Simulation summary

Cs4CuSb2Cl12 layered double perovskite was studied in r²SCAN+rVV10, where its distance to the convex hull equals 0.0 meV atom⁻¹, its cohesive energy equals 3.17 eV per atom, its mass density equals 3.72 g/cm3 and its ΔHf (incl. SOC) equals -1.662 eV per atom. rhombohedral Rb4Np3PuS8 (R-3m) was studied in r²SCAN+rVV10, where its distance to the convex hull equals 0.0 meV atom⁻¹, its cohesive energy equals 4.84 eV per atom, its mass density equals 5.64 g/cm3 and its ΔHf (incl. SOC) equals -1.894 eV per atom. VFeBeAl (F-43m) was studied in DFT (r2SCAN), where its distance to the convex hull equals 57 meV atom⁻¹, its cohesive energy equals 4.40 eV per atom and its mass density equals 5.35 g/cm3. Within DFT (r2SCAN), trigonal KInW2O8 (P-3m1) is found to have a distance to the convex hull of 34 meV atom⁻¹, a cohesive energy of 5.74 eV per atom, a mass density of 5.05 g/cm3 and a ΔHf (incl. SOC) of -2.234 eV per atom. Within DFT (r2SCAN), Ba2PdH6 (Cmce) is found to have a distance to the convex hull of 0.0 meV atom⁻¹, a cohesive energy of 3.04 eV per atom and a mass density of 4.96 g/cm3. Within r²SCAN+rVV10, Fr3H2Br (P-3m1) is found to have a distance to the convex hull of 30 meV atom⁻¹, a mass density of 5.44 g/cm3 and a ΔHf (incl. SOC) of -0.788 eV per atom. Within r²SCAN+rVV10, monoclinic Tl2CaCeS4 (P2/m) is found to have a distance to the convex hull of 30 meV atom⁻¹, a cohesive energy of 4.50 eV per atom, a mass density of 5.63 g/cm3 and a ΔHf (incl. SOC) of -1.513 eV per atom. monoclinic C5H3BrO2 (P2_1/c) was studied in r²SCAN+rVV10, where its distance to the convex hull equals 326 meV atom⁻¹, its cohesive energy equals 5.03 eV per atom and its mass density equals 2.24 g/cm3.